Simulation summary

Within DFT-r2SCAN, CaIrIn3Ga in Pmma is found to have a plasma energy of 3.42 eV, a root mean square (RMS) electron velocity on the Fermi surface of 7.17 ×10⁵ m/s, a product of electrical resistivity ρ and carrier mean free path λ of 31.2 ×10⁻¹⁶ Ω m², a lowest Drude plasma frequency of 2.64 eV, a maximum plasma energy ħω_p of 4.43 eV and a product of resistivity and electron mean free path along the most favourable axis of 19.5 ×10⁻¹⁶ Ω m².
tetragonal Ag<sub>4</sub>Au<sub>4</sub>Al in I4/mmm, #139 was studied in DFT-r2SCAN, where its plasma energy equals 7.21 eV, its root mean square (RMS) electron velocity on the Fermi surface equals 11.1 ×10⁵ m/s, its product of electrical resistivity ρ and carrier mean free path λ equals 11.1 ×10⁻¹⁶ Ω m², its lowest Drude plasma frequency equals 6.79 eV, its maximum plasma energy ħω_p equals 7.41 eV and its product of resistivity and electron mean free path along the most favourable axis equals 10.7 ×10⁻¹⁶ Ω m².